| Formula | Space group | Case | Method | Remark | Result |
|---|---|---|---|---|---|
| SrLaAgTe3 | No. 63 | (001) facet, terminated by half a layer of SrAgTe, with Te beneath | r2SCAN+rVV10 | - | surface energy 0.57 J/m2 |
| rutile TiO2 | P42/mnm | Ag on Ti's site | DD-RSH-CAM | - | transition level above valence band (-2/-3) 2.14 eV; transition level below conduction band (-2/-3) 1.93 eV |
| L10 NiFe | No. 123 | - | PBEsol+DMFT | - | largest lasting moment of a d shell in the paramagnet 2.242 μB; largest instantaneous moment of a d shell 2.588 μB |
| BiMgVO5 | No. 14 | Al_{Mg} center | r2SCAN with HSE06 band edges | further charges may be stable | emission width at 300 K (hole capture at charge 0) 0.68 eV |
| 2H-TaS2 | - | +3% [11-20] uniaxial strain | r2SCAN+D3(BJ) | - | lowest optical phonon at the zone centre (negative if imaginary) 24.64 cm⁻¹ |
| Ni3P(110)/LaOCl(001) | - | - | r2SCAN+rVV10 | this method failed a lab check: work of separation | work of separation 0.50 J/m² |
| Ba4P2O | No. 64 | holes | HSE06 + SOC | - | Seebeck coefficient at 600 K (doping 1e+18 per cm³) 692 μV/K; Seebeck coefficient at 600 K (doping 1e+19 per cm³) 494 μV/K; Seebeck coefficient at 600 K (doping 1e+20 per cm³) 301 μV/K; Seebeck coefficient at 600 K (doping 1e+21 per cm³) 129 μV/K |
| NbRh6In5 | No. 65 | - | r2SCAN | - | absorption of a small sphere in water (400 to 700 nm) 13 μm²/μm³; absorption of a small sphere in water (700 to 1350 nm) 4.3 μm²/μm³ |
| SrVHTeO6 | P21/c | (001) surface, ending in H over O (out of TeO), O, O, Te (out of TeO) and VO, from the bulk band edges | r2SCAN | - | surface electron affinity 3.49 eV |
| Sm2MoMn2FeGe4 | No. 115 | - | r2SCAN | 4f moments left out | lead of parallel spins over the best other order -107 meV per magnetic atom |
| layered hexagonal MgMoN2 | - | - | r2SCAN + SOC | The undoped crystal's own electrons and holes change the coefficient by 10 μV/K or more up to 10¹⁸ per cm³ at 900 K, and the second set's often at heavier doping and lower temperature too. Those values hang on the gap, and on giving electrons and holes the same relaxation time. r2SCAN usually makes a gap too narrow. HSE06 gives these bands a gap of 1.24 eV | undoped Seebeck coefficient (c, 600 K) 803 μV/K; undoped Seebeck coefficient (c, 900 K) 514 μV/K |
| BaEuCu2Sb2 | No. 164 | - | r2SCAN+rVV10 | - | resistivity times mean free path along worst axis 385 ×10⁻¹⁶ Ω m²; spin polarisation of current 95 % |
| Sc3Zr3PdTe2 | P-62m | - | r2SCAN | - | nearest neighbours (Zr–Pd) 2.70 Å; nearest neighbours (Zr–Te) 3.01 Å; nearest neighbours (Sc–Te) 3.04 Å |
| Y2Co2GeSiC | Cm | - | r2SCAN | - | field gradient Vzz (C) -2.90 ×10²¹ V/m²; field gradient's asymmetry (C) 0.48 |
| SrLaMg2 | No. 123 | - | r2SCAN | - | field gradient Vzz (La) 6.34 ×10²¹ V/m²; field gradient's asymmetry (La) 0.00; quadrupole coupling size (La) 31.6 MHz; highest NQR line (La) 6.76 MHz |
| orthorhombic Ca2Sn | - | Ca_{i} center | r2SCAN with HSE06 band edges | further charges may be stable | transition level above valence band (+2/+1) 0.36 eV; transition level below conduction band (+2/+1) 0.03 eV; transition level above valence band (+1/0) 0.39 eV; transition level below conduction band (+1/0) 0.01 eV |
| Ca2AuGa3 | No. 8 | - | PBEsol | - | lowest optical phonon at the zone centre (negative if imaginary) 71.66 cm⁻¹ |
| RuO2F2 | No. 92 | - | r2SCAN | - | mean Bader charge (Ru) 2.43 e; mean Bader charge (O) -0.70 e; mean Bader charge (F) -0.52 e |
| GaTh5Se4 | No. 87 | - | r2SCAN+rVV10 | - | electrons per atom (filled shells, Ga 4s) 1.1; band centre from the Fermi level (filled shells, Ga 4s) -6.07 eV; electrons per atom (filled shells, Ga 4p) 2.2; band centre from the Fermi level (filled shells, Ga 4p) -1.55 eV; electrons per atom (filled shells, Th 6d) 2.8; band centre from the Fermi level (filled shells, Th 6d) -3.07 eV |
| Ca2Ti3O8 | C2/m | Ti vacancy, site 4h at 0 0.27 0.5, in the growth that favours it most | r2SCAN with HSE06 band edges | - | formation energy with Fermi level at valence band top (charge -4) 12.70 eV |
| fcc Au | - | +1.2% [110] uniaxial strain | MS1 | - | density of states within about 0.2 eV of the Fermi level 0.281 states/eV per atom; mean Fermi velocity 13.51 10⁵ m/s |
| double perovskite Ca2CoTeO6 | - | evaluated at temperature T = 600 K | r2SCAN+U | - | frequency below which heat is carried (50%) 79 cm-1; frequency below which heat is carried (90%) 216 cm-1 |
| SrLa2Te3 | No. 71 | - | r2SCAN+rVV10 | - | colour CIELAB (L*) 40; colour CIELAB (a*) 17; colour CIELAB (b*) -11; colour CIELAB (C*) 21 |
| CaScInCl6 | P-31c | - | r2SCAN+rVV10 | - | hole mass (in the ab plane) 1.0 m_e; hole mass (along c) 0.81 m_e |